First-principles data

With r2SCAN meta-GGA, we obtain for La₅IrGe₂N [Cmc2₁, No. 36] an energy above the hull (EAH) of 26 meV per atom, a crystal binding energy relative to isolated atoms of 5.39 eV atom⁻¹, a total density of states (TDOS) at E_F of 0.58 per eV per atom, a band value of the electronic specific heat coefficient of 12.24 mJ/(mol K²), a ρ of 7.48 g/cm³ and an E_form (SOC) of -1.012 eV atom⁻¹.

Calculations on Pd7InAs2Te2 [I4/mmm] with r2SCAN meta-GGA yield an energy above the hull (EAH) of 35 meV per atom, a crystal binding energy relative to isolated atoms of 3.87 eV atom⁻¹, a total density of states (TDOS) at E_F of 0.28 per eV per atom, a band value of the electronic specific heat coefficient of 7.8 mJ/(mol K²), a ρ of 9.08 g/cm³ and an E_form (SOC) of -0.417 eV atom⁻¹.

With r2SCAN meta-GGA, we obtain for Sr₂Cu₄AgAs₃ [P4̄m2, No. 115] an energy above the hull (EAH) of 56 meV per atom, a crystal binding energy relative to isolated atoms of 3.60 eV atom⁻¹, a total density of states (TDOS) at E_F of 0.25 per eV per atom, a band value of the electronic specific heat coefficient of 6.0 mJ/(mol K²) and a ρ of 6.75 g/cm³.

With r2SCAN meta-GGA, we obtain for Pd₇GaGe₂ [I4/mmm, No. 139] an energy above the hull (EAH) of 40 meV per atom, a crystal binding energy relative to isolated atoms of 4.42 eV atom⁻¹, a total density of states (TDOS) at E_F of 0.29 per eV per atom, a band value of the electronic specific heat coefficient of 6.9 mJ/(mol K²) and a ρ of 10.18 g/cm³.

Calculations on Ag₂AuZn₃ [Fmmm, No. 69] with r2SCAN meta-GGA yield an energy above the hull (EAH) of 42 meV per atom, a crystal binding energy relative to isolated atoms of 2.34 eV atom⁻¹, a total density of states (TDOS) at E_F of 0.22 per eV per atom, a band value of the electronic specific heat coefficient of 3.06 mJ/(mol K²), a ρ of 10.65 g/cm³ and an E_form (SOC) of -0.085 eV atom⁻¹.

Calculations on MnFe₅ [Amm2, No. 38] with r2SCAN meta-GGA yield an energy above the hull (EAH) of 150 meV per atom, a crystal binding energy relative to isolated atoms of 4.28 eV atom⁻¹, a total density of states (TDOS) at E_F of 0.71 per eV per atom, a band value of the electronic specific heat coefficient of 10.08 mJ/(mol K²) and a ρ of 7.34 g/cm³.

Calculations on CaAg3 [R-3m] with r2SCAN meta-GGA yield an energy above the hull (EAH) of 15 meV per atom, a crystal binding energy relative to isolated atoms of 2.89 eV atom⁻¹, a total density of states (TDOS) at E_F of 0.33 per eV per atom, a band value of the electronic specific heat coefficient of 3.08 mJ/(mol K²) and a ρ of 7.09 g/cm³.

Calculations on BaMg2Cu2 [C2/m] with r2SCAN meta-GGA yield an energy above the hull (EAH) of 57 meV per atom, a crystal binding energy relative to isolated atoms of 2.70 eV atom⁻¹, a total density of states (TDOS) at E_F of 0.60 per eV per atom, a band value of the electronic specific heat coefficient of 7.10 mJ/(mol K²) and a ρ of 4.21 g/cm³.